[derived from AMSET without the carriers' screening of phonons (r²SCAN's bands fitted to HSE06's, with spin-orbit coupling), and from the phonons' Boltzmann equation (r²SCAN+rVV10)] Cd3SeS2 (#36), temperature: 300: dimensionless figure of merit at 600 K, optimised over electron concentration, with the phonon thermal conductivity scaled from 300 K = 0.089
[derived from AMSET without the carriers' screening of phonons (r²SCAN's bands fitted to HSE06's, with spin-orbit coupling), and from the phonons' Boltzmann equation (r²SCAN+rVV10)] TlNbSe3 (thallium niobium selenide) (#14), temperature: 300: dimensionless figure of merit at 600 K, optimised over electron concentration, with the phonon thermal conductivity scaled from 300 K = 0.66